DFT results

PtAu (R-3m) by MACE-MPA-0 (machine-learned potential) (remark: without LO-TO splitting) → ω_max(Γ) 151 cm-1
Cr5MnB4 (P4/m), no spin by PBE → B_0 303 GPa
ordered Cd0.8Zn0.2Te (Cm), Va_Te^0 (site 1 of 5), 30-atom cell, from the pure elements by PET-OMAD-S (machine-learned potential) → defect formation enthalpy ΔH_f 2.42 eV
KNaBiAs (P21/c) by r2SCAN+rVV10 → mass per unit volume 4.57 g/cc, cohesive energy 2.36 eV atom⁻¹